At the HSE level, Be2TeO [P-4m2] (remark: doubtful: it includes the strain energy of another functional's geometry) shows an enthalpy of mixing ΔH_mix from the F-43m end members BeTe and BeO of 756.7 meV per atom.